Crystal	Symmetry	Case	Theory	Remark	Formation energy [eV]
RbUO11N3	R-3c	neutral O vacancy, 18e site (0.44, 0, 0.25), under O-rich conditions	r2SCAN	-	1.26
Ti2ScLiO6	Pmc21	neutral Ti-on-Sc antisite, vs. pure elements, 40 atoms/cell	vdW-DF-cx	doubtful: it includes the strain energy of another functional's geometry	2.31